First-principles data

Ba3Ir2O9 (barium iridium oxide) [R-3c], temperature: 100, grain: 150; Boltzmann equation in r²SCAN (remark: without scattering by spins); mean κ_lat at T = 100 K obtained by solving the phonon Boltzmann equation with r2SCAN force constants 6.21 W/(m K); r2SCAN BTE phonon thermal conductivity κph in the direction of poorest heat conduction at 100 K 5.74 W/(m K); r2SCAN Boltzmann-transport lattice thermal conductivity anisotropy (highest/lowest direction) at 100 K 1.12; orientationally averaged lattice thermal conductivity κ_lat for 150 nm grains at 100 K from the Boltzmann transport equation with r2SCAN 3.99 W/(m K)